Computed values

Q: What does r2SCAN meta-GGA give for ZrCoSiH (space group P4/nmm)?
A: The NN Zr–H separation is 2.14 angstrom and the NN Co–Si separation is 2.24 angstrom.